## cubic MgGeF₆ (#225)
r²SCAN results
VB1–VB2 splitting: 0.00 eV

## CsAlTe2 (C2/c)
r2SCAN+rVV10 results
VB1–VB2 splitting: 0.30 eV